Within HSE06 hybrid DFT, a random substitutional alloy of PbS0.889Se0.111 [Fm-3m, cubic] is found to have a theoretical band-gap bowing of 0.00 eV.